{"compound": "tetragonal IrO4Ta", "space_group": "#109", "method": "r²SCAN", "mean Ir on-site force constant [N/m]": 552, "mean Ta on-site force constant [N/m]": 431, "mean O on-site force constant [N/m]": 267}
{"compound": "GeB3", "space_group": "Imma", "method": "r²SCAN", "mean Ge on-site force constant [N/m]": 224, "mean B on-site force constant [N/m]": 340}
{"compound": "tetragonal InMgO4V", "space_group": "#91", "method": "r2SCAN+U", "mean Mg on-site force constant [N/m]": 175, "mean In on-site force constant [N/m]": 289, "mean V on-site force constant [N/m]": 320, "mean O on-site force constant [N/m]": 210}
{"compound": "double perovskite strontium yttrium tantalate", "method": "r²SCAN", "mean Sr on-site force constant [N/m]": 107, "mean Y on-site force constant [N/m]": 263, "mean Ta on-site force constant [N/m]": 473, "mean O on-site force constant [N/m]": 177}
{"compound": "orthorhombic BaMoO3", "space_group": "#20", "method": "r2SCAN+U", "mean Ba on-site force constant [N/m]": 77, "mean Mo on-site force constant [N/m]": 410, "mean O on-site force constant [N/m]": 169}
{"compound": "tetragonal GeMnO6Sn", "space_group": "#102", "method": "r2SCAN+U", "mean Mn on-site force constant [N/m]": 440, "mean Sn on-site force constant [N/m]": 450, "mean Ge on-site force constant [N/m]": 371, "mean O on-site force constant [N/m]": 262}
{"compound": "tetragonal lanthanum copper oxysulfide", "space_group": "#129", "method": "r²SCAN", "mean La on-site force constant [N/m]": 192, "mean Cu on-site force constant [N/m]": 34, "mean O on-site force constant [N/m]": 150, "mean S on-site force constant [N/m]": 95}
{"compound": "Ca2Ge", "space_group": "Pnma", "method": "r²SCAN", "mean Ca on-site force constant [N/m]": 64, "mean Ge on-site force constant [N/m]": 73}
{"compound": "tetragonal Bi2INdO4", "space_group": "#123", "method": "r²SCAN", "mean Nd on-site force constant [N/m]": 192, "mean Bi on-site force constant [N/m]": 188, "mean O on-site force constant [N/m]": 138, "mean I on-site force constant [N/m]": 39}
{"compound": "orthorhombic Ca2F6Pd", "space_group": "#64", "method": "r²SCAN", "mean Ca on-site force constant [N/m]": 130, "mean Pd on-site force constant [N/m]": 372, "mean F on-site force constant [N/m]": 110}
{"compound": "rock salt terbium monosulfide", "method": "r²SCAN", "mean Tb on-site force constant [N/m]": 107, "mean S on-site force constant [N/m]": 144}
{"compound": "orthorhombic Cl4LuNa", "space_group": "#60", "method": "r2SCAN+rVV10", "mean Na on-site force constant [N/m]": 34, "mean Lu on-site force constant [N/m]": 181, "mean Cl on-site force constant [N/m]": 70}
{"compound": "orthorhombic CsFeS2", "space_group": "#71", "method": "r2SCAN+rVV10", "mean Cs on-site force constant [N/m]": 27, "mean Fe on-site force constant [N/m]": 206, "mean S on-site force constant [N/m]": 120}